When VSnTe4 (No. 164) is calculated with r2SCAN (remark: another spin order may be lower), the total spin moment per formula unit is 1.44 μB.
When Co2Rh4ZnGa (No. 166) is calculated with r2SCAN, the total spin moment per formula unit is 6.85 μB.
When ReWSe2Te2 (No. 156) is calculated with LDA+SOC, the total spin moment per formula unit is 0.00 μB.
We ran BEEF-vdW on CsMnRuO6 (No. 162) (remark: doubtful; another spin order may be lower) and found that its total spin moment per formula unit is 1.90 μB.
We ran r2SCAN on Na3B5O9 (No. 5) and found that its total spin moment per formula unit is 0.00 μB.
When cubic antiperovskite Sr3AsN is calculated with r2SCAN, the total spin moment per formula unit is 0.00 μB.
When Mn6Co7 (R-3m) is calculated with r2SCAN (remark: other calculations of this phase find no net moment), the total spin moment per formula unit is 30.19 μB.
We ran r2SCAN+rVV10 on Lu5Zn2N5 (I4/mmm) and found that its total spin moment per formula unit is 0.00 μB.
We ran r2SCAN on Nb6Cu7 (No. 166) and found that its total spin moment per formula unit is 2.21 μB.
We ran r2SCAN on Mg2NiO4 (Cmmm) and found that its total spin moment per formula unit is 0.00 μB.
We ran HSE06 on Li5Ni5Sn2O12 (No. 5) and found that its total spin moment per formula unit is 0.00 μB.
We ran r2SCAN on Y2FeIr5B2 (No. 127) and found that its total spin moment per formula unit is 4.5 μB.
We ran r2SCAN on Sc3AlO6 (No. 148) and found that its total spin moment per formula unit is 0.00 μB.
We ran r2SCAN on BeAlSiO4(OH) (P21/c) and found that its total spin moment per formula unit is 0.00 μB.
We ran r2SCANh on CuAl2-type iron hemiboride and found that its total spin moment per formula unit is 4.91 μB.
When Ti2TaMoCo8 (No. 156) is calculated with LDA (remark: another spin order may be lower), the total spin moment per formula unit is 2.68 μB.